{"compound": "IrCo", "space_group": "Pmma, orthorhombic", "method": "r2SCAN meta-GGA", "unit cell volume [Å³]": 50.56, "number of formula units Z": 2, "volume per atom [Å³]": 12.64}
{"compound": "Au3Cr", "space_group": "Pm-3m, cubic", "method": "DFT-LDA", "volume of the unit cell [Å³]": 64.19, "number of atoms in the cell": 4, "volume per atom [Å³]": 16.05}
{"compound": "Li2B2O5", "space_group": "P21212", "method": "r2SCAN+rVV10", "unit cell volume [Å³]": 149.6, "number of formula units Z": 2}
{"compound": "cubic AlAs", "method": "r2SCAN meta-GGA", "volume of the conventional unit cell (8 atoms) [Å³]": 183.1}
{"compound": "SrB2C2", "space_group": "I4/mcm", "method": "r2SCAN meta-GGA", "volume of the conventional unit cell (Z = 4) [Å³]": 237.0}
{"compound": "CoFeCa2O6", "space_group": "Fm-3m, cubic", "method": "PET-OMat-S (machine-learned potential)", "volume of the conventional unit cell [Å³]": 439.3, "number of formula units Z": 4}
{"compound": "Nb2TaS6", "space_group": "P-31m, trigonal", "method": "r2SCAN+rVV10", "unit cell volume [Å³]": 175.3, "number of atoms in the cell": 9, "volume per atom [Å³]": 19.48}
{"compound": "TlGaSTe", "space_group": "P3m1", "method": "vdW-DF3-opt1", "cell volume (8 atoms) [Å³]": 228.1, "volume per atom [Å³]": 28.51}
{"compound": "L10 RhTi", "method": "HSE06 hybrid DFT", "volume of the unit cell [Å³]": 29.15, "number of formula units Z": 1}
{"compound": "YInF4", "space_group": "C2/c", "method": "DFT (PBEsol)", "unit cell volume [Å³]": 445.5, "number of atoms in the cell": 24, "volume per atom [Å³]": 18.56}
{"compound": "ZnCd2PbSe4", "space_group": "Pm, monoclinic", "method": "BEEF-vdW", "cell volume V (Z = 1) [Å³]": 245.2, "volume per atom [Å³]": 30.65}
{"compound": "Ir7Ti9N2", "space_group": "Pm-3m, cubic", "method": "r2SCAN meta-GGA", "unit cell volume (36 atoms) [Å³]": 500.4}
{"compound": "ordered In0.6Al0.4P", "space_group": "C2, monoclinic", "method": "MACE-MPA-0+D3(BJ) (machine-learned potential)", "cell volume V (20 atoms) [Å³]": 469.2}
{"compound": "Ruddlesden-Popper Zr2Ba3S7", "space_group": "P4_2/mnm, tetragonal", "method": "B3LYP", "unit cell volume (Z = 4) [Å³]": 1336, "volume per atom [Å³]": 27.83}
{"compound": "PbCdPF", "space_group": "P-6m2, hexagonal", "method": "DFT-LDA", "conventional cell volume [Å³]": 100.8, "number of formula units Z": 1}
{"compound": "SnO", "space_group": "Pca2_1, orthorhombic", "method": "optB86b-vdW", "unit cell volume [Å³]": 153.7, "number of formula units Z": 4}
{"compound": "Al3GaInAs5", "space_group": "Cm, monoclinic", "method": "r2SCAN meta-GGA", "volume of the conventional unit cell [Å³]": 477.2, "number of formula units Z": 2, "volume per atom [Å³]": 23.86}
{"compound": "MnCO3", "space_group": "P2/c, monoclinic", "method": "DFT (PBEsol)", "remark": "not the ground state", "unit-cell volume (Z = 2) [Å³]": 104.7}
{"compound": "NbVAg2O6", "space_group": "Fm-3m, cubic", "method": "MACE-MPA-0 (machine-learned potential)", "volume of the conventional unit cell [Å³]": 486.5, "number of formula units Z": 4}
{"compound": "BaLaAlO4", "space_group": "P212121", "method": "r2SCAN meta-GGA", "unit-cell volume (Z = 4) [Å³]": 418.6}
{"compound": "In8N7As", "space_group": "R3", "method": "DFT (PBEsol)", "unit cell volume (hexagonal axes, 48 atoms) [Å³]": 743.5}
{"compound": "AlPS4", "space_group": "I-4, tetragonal", "method": "DFT (PBEsol)", "cell volume V (Z = 2) [Å³]": 263.2, "volume per atom [Å³]": 21.94}
{"compound": "Nb3Ca2KO10", "space_group": "P2_1/m, monoclinic", "method": "HSE06 hybrid DFT", "cell volume V (64 atoms) [Å³]": 885.8}
{"compound": "cubic perovskite ZrCaO3", "method": "r2SCAN0", "unit cell volume [Å³]": 68.45, "number of atoms in the cell": 5}
{"compound": "Sn4InAl3Ba4H4", "space_group": "P3m1, trigonal", "method": "r2SCAN meta-GGA", "unit cell volume (16 atoms) [Å³]": 400.9}
{"compound": "Ir3Ge", "space_group": "I4/mcm, tetragonal", "method": "MS1", "unit cell volume (16 atoms) [Å³]": 222.6, "volume per atom [Å³]": 13.92}
{"compound": "MoW3S4Se4", "space_group": "Cm, monoclinic", "method": "GFN1-xTB (tight binding)", "unit-cell volume [Å³]": 431.8, "number of atoms in the cell": 24}
{"compound": "Co3VSi4", "space_group": "R3, rhombohedral", "method": "DFT-LDA", "unit-cell volume (hexagonal axes) [Å³]": 265.6, "number of atoms in the cell": 24}
{"compound": "Sn4Hg4Te3Se5", "space_group": "Cmm2", "method": "rev-vdW-DF2", "unit-cell volume [Å³]": 966.8, "number of formula units Z": 2}
{"compound": "antifluorite Rb2S", "space_group": "Fm-3m", "method": "PET-OMAD-S (machine-learned potential)", "unit cell volume [Å³]": 451.7, "number of formula units Z": 4, "volume per atom [Å³]": 37.65}
{"compound": "AuIn3P2Te2", "space_group": "P-4m2", "method": "HISS+SOC", "volume of the unit cell (Z = 1) [Å³]": 229.1, "volume per atom [Å³]": 28.64}
{"compound": "CrY2MgO6", "space_group": "P2_1/c, monoclinic", "method": "PBE+U", "unit cell volume (20 atoms) [Å³]": 225.8}